First-principles data

Task: estimate the r2SCAN meta-GGA result for BaAg2ZnF8 (P-1).
Answer: mean Ag on-site force constant 220 N/m, mean Ba on-site force constant 105 N/m, mean Zn on-site force constant 150 N/m and mean F on-site force constant 89 N/m

Q: What does r2SCAN+rVV10 give for Y$_{2}$In$_{2}$Se$_{5}$ (P3m1)?
A: The enthalpy of formation is -1.38 eV/atom.

Task: estimate the r2SCAN meta-GGA result for La$_{3}$CoAlS$_{7}$ (P6$_{3}$).
Answer: one-dimensional rms displacement of La atoms at 298 K 0.094 Å, one-dimensional rms displacement of Co atoms at 298 K 0.111 Å, one-dimensional rms displacement of Al atoms at 298 K 0.092 Å and one-dimensional rms displacement of S atoms at 298 K 0.097 Å

Task: estimate the DFT (PBEsol) result for Sr$_{2}$PtNi$_{3}$Ge$_{4}$ (P-4m2).
Answer: near-Fermi-level density of states (DOS, window half-width ≈ 0.4 eV) 0.568 states/eV per atom